compound; symmetry; functional; result; experimental value
bismuth phosphate; I4₁/amd; HSE06+BSE; "binding energy of the lowest direct exciton 0.641 eV; energy of the lowest bright exciton 5.452 eV; onset of strong absorption (10 per μm) 5.223 eV; reflectance at 589 nm 12.99 %; refractive index at 589 nm 2.127"; -
rock-salt RbCl; Fm-3m; HSE06+BSE; "binding energy of the lowest direct exciton 1.100 eV; energy of the lowest bright exciton 5.069 eV; refractive index at 589 nm with excitons 1.698"; refractive index 1.51 (at 589 nm, cation coordination 6, mean if anisotropic)
CaTeF₆; C2/m; HSE06+BSE; "binding energy of the lowest direct exciton 1.753 eV; energy of the lowest bright exciton 4.010 eV; onset of strong absorption (10 per μm) 3.844 eV; reflectance at 589 nm 5.950 %; refractive index at 589 nm 1.645"; -
C₂BrNO; P1̄; HSE06+BSE; "binding energy of the lowest direct exciton 3.774 eV; energy of the lowest bright exciton 2.440 eV"; -